HgZnSeS (R3m) / hybrid DFT (HSE06) / theoretical band gap: 1.23 eV